Simulation summary

- Ce2Rh3Ge5 (space group Ibam): DFT (r2SCAN) plasma frequency 1.84 eV, rms Fermi velocity 1.87 ×10⁵ m/s, resistivity times mean free path 30.8 ×10⁻¹⁶ Ω m², lowest plasma frequency 1.52 eV, highest plasma frequency 2.10 eV, resistivity times mean free path along best axis 27.0 ×10⁻¹⁶ Ω m²
- Ga5Sn2 (space group C2/m, No. 12): DFT (r2SCAN) plasma frequency 7.15 eV, rms Fermi velocity 10.9 ×10⁵ m/s, resistivity times mean free path 11.2 ×10⁻¹⁶ Ω m², lowest plasma frequency 4.50 eV, highest plasma frequency 8.29 eV, resistivity times mean free path along best axis 8.55 ×10⁻¹⁶ Ω m²
- Ba6IrAg2Au (space group P21/c): DFT (r2SCAN) plasma frequency 1.50 eV, rms Fermi velocity 2.51 ×10⁵ m/s, resistivity times mean free path 58.6 ×10⁻¹⁶ Ω m², lowest plasma frequency 1.35 eV, highest plasma frequency 1.65 eV, resistivity times mean free path along best axis 49.0 ×10⁻¹⁶ Ω m²
- Mg2Ta2Ir3 (space group R-3m, No. 166): DFT (r2SCAN) plasma frequency 3.68 eV, rms Fermi velocity 5.43 ×10⁵ m/s, resistivity times mean free path 20.4 ×10⁻¹⁶ Ω m², lowest plasma frequency 3.18 eV, highest plasma frequency 3.91 eV, resistivity times mean free path along best axis 19.1 ×10⁻¹⁶ Ω m²
- PtAgZn4 (space group C2/m, No. 12): DFT (r2SCAN) plasma frequency 7.08 eV, rms Fermi velocity 10.5 ×10⁵ m/s, resistivity times mean free path 10.9 ×10⁻¹⁶ Ω m², lowest plasma frequency 6.27 eV, highest plasma frequency 7.80 eV, resistivity times mean free path along best axis 9.28 ×10⁻¹⁶ Ω m²